{"formula": "MoRh2", "sg": "Pnma", "xc": "DFT (r2SCAN)", "reflectance (450 nm) [%]": 68, "reflectance (550 nm) [%]": 68, "reflectance (633 nm) [%]": 66, "reflectance (650 nm) [%]": 66}
{"formula": "Co3MnTi2", "sg": "#65", "xc": "DFT (r2SCAN)", "shear modulus [GPa]": 101, "Young's modulus [GPa]": 253, "Poisson ratio": 0.24, "density [g/cm³]": 7.08, "hydrostatic bulk modulus [GPa]": 165, "universal anisotropy index": 0.09}
{"formula": "VMg5O6", "sg": "#12", "xc": "r2SCAN+U", "computed least direct gap [eV]": 2.65}
{"formula": "(2 1 0)-oriented BePt2Li surface", "sg": "#225", "xc": "DFT (PBEsol)", "surface energy [J/m²]": 2.0}
{"formula": "β′-MoO3", "sg": "P21/c", "case": "holes", "xc": "HSE06 + spin-orbit coupling", "Seebeck coefficient at 300 K (doping 1e+18 per cm³) [μV/K]": 718, "Seebeck coefficient at 300 K (doping 1e+19 per cm³) [μV/K]": 520, "Seebeck coefficient at 300 K (doping 1e+20 per cm³) [μV/K]": 321, "Seebeck coefficient at 300 K (doping 1e+21 per cm³) [μV/K]": 122}
{"formula": "C26H28CdN4O8", "sg": "#2", "xc": "r2SCAN+rVV10", "energy above hull [meV/atom]": 161, "cohesive energy [eV/atom]": 4.93, "density [g/cm³]": 1.69}
{"formula": "Ba4Mn2O7", "sg": "Cmce", "xc": "r2SCAN+U", "electrons per atom (filled shells, Ba 5p)": 5.8, "band centre from the valence band top (filled shells, Ba 5p) [eV]": -11.20, "electrons per atom (filled shells, Mn 3d)": 5.0, "band centre from the valence band top (filled shells, Mn 3d) [eV]": -3.31, "electrons per atom (filled shells, O 2p)": 5.3, "band centre from the valence band top (filled shells, O 2p) [eV]": -2.07}
{"formula": "orthorhombic HfSrO3", "sg": "#62", "case": "vacant O site", "xc": "the study of a defect in DD-RSH-CAM (with r2SCAN's lattice and size correction)", "anion vacancy's donor level below the conduction-band bottom, by DD-RSH-CAM [eV]": 1.89, "defect's deepest level by DD-RSH-CAM, from the nearer band edge [eV]": 2.83}
{"formula": "Pd3Sr2Ge5", "sg": "#72", "xc": "DFT (r2SCAN)", "states at the Fermi level [per eV per atom]": 0.34}
{"formula": "(1 0 0)-oriented BiCa4Te2I surface", "sg": "#139", "case": "t_film = 6.3 Å", "xc": "DFT (PBEsol)", "surface electron affinity [eV]": 3.0}
{"formula": "ZnBa2O3", "sg": "#15", "xc": "r2SCAN+rVV10", "shear modulus [GPa]": 38, "Young's modulus [GPa]": 101}
{"formula": "TaSeO5", "sg": "#1", "case": "holes", "xc": "HSE06 + spin-orbit coupling", "remark": "The holes are so heavy that they may hop rather than move in bands, which the calculation assumes", "Seebeck coefficient at 600 K (doping 1e+18 per cm³) [μV/K]": 778, "Seebeck coefficient at 600 K (doping 1e+19 per cm³) [μV/K]": 580, "Seebeck coefficient at 600 K (doping 1e+20 per cm³) [μV/K]": 381, "Seebeck coefficient at 600 K (doping 1e+21 per cm³) [μV/K]": 180}